Simulation summary

## Ba₃Ce₂N₆U (space group C2/m)
r²SCAN results
density of states at the Fermi energy including spin-orbit interaction: 0.46 per eV per atom

## Ni₄PtZn₅ (space group P4/mmm)
r²SCAN results
density of states at the Fermi energy including spin-orbit interaction: 0.28 per eV per atom
cohesive energy including spin-orbit coupling: 3.39 eV per atom

## Bi₂Ge₂La₅ (space group Cmce)
r2SCAN+rVV10 results
density of states at the Fermi energy including spin-orbit interaction: 0.72 per eV per atom

## CrPd₄Pt (space group Pmmm)
r²SCAN results
density of states at the Fermi energy including spin-orbit interaction: 1.35 per eV per atom

## IrO₃ (space group P6₃22)
r²SCAN results
density of states at the Fermi energy including spin-orbit interaction: 0.57 per eV per atom
cohesive energy including spin-orbit coupling: 4.37 eV per atom

## Cl₅ITl (space group C2/c)
r2SCAN+rVV10 results
density of states at the Fermi energy including spin-orbit interaction: 0.10 per eV per atom

## Ta₃Te₂ (space group I4/mmm)
r2SCAN+rVV10 results
density of states at the Fermi energy including spin-orbit interaction: 0.48 per eV per atom

## Ba₂Bi₂Y (space group Ibam)
r2SCAN+rVV10 results
density of states at the Fermi energy including spin-orbit interaction: 0.37 per eV per atom